Simulation summary

According to DFT-PBEsol, scandium aluminum oxide (ScAlO3) in #160 has a cell volume (hexagonal axes) of 150.8 Å³ and a number of atoms in the cell of 15.